{"compound": "RbAlSi", "space_group": "P4/nmm, #129", "method": "r2SCAN", "E above hull [meV atom⁻¹]": 0.0, "cohesive energy (E_coh) [eV per atom]": 3.12, "total density of states (TDOS) at EF [per eV per atom]": 0.16, "Sommerfeld parameter γ from the bare DOS at EF [mJ/(mol K²)]": 1.11, "ρ_calc [g/cm3]": 2.87}
{"compound": "La2MnZnN", "space_group": "P4/mmm", "method": "r2SCAN", "E above hull [meV atom⁻¹]": 2, "cohesive energy (E_coh) [eV per atom]": 4.22, "total density of states (TDOS) at EF [per eV per atom]": 0.29, "Sommerfeld parameter γ from the bare DOS at EF [mJ/(mol K²)]": 3.40, "ρ_calc [g/cm3]": 6.43}
{"compound": "Fe3Al5", "space_group": "P4/mmm, #123", "method": "r2SCAN", "E above hull [meV atom⁻¹]": 33, "cohesive energy (E_coh) [eV per atom]": 4.21, "total density of states (TDOS) at EF [per eV per atom]": 0.31, "Sommerfeld parameter γ from the bare DOS at EF [mJ/(mol K²)]": 5.92, "ρ_calc [g/cm3]": 5.03}
{"compound": "BaMnAlF7", "space_group": "C2/c, #15", "method": "r²SCAN+U", "vibrational contribution to the entropy at 50 K [J/(mol K)]": 23, "vibrational contribution to the entropy at 100 K [J/(mol K)]": 72, "vibrational contribution to the entropy at 200 K [J/(mol K)]": 168, "vibrational contribution to the entropy at 298 K [J/(mol K)]": 245, "vibrational contribution to the entropy at 600 K [J/(mol K)]": 402, "vibrational contribution to the entropy at 1000 K [J/(mol K)]": 526}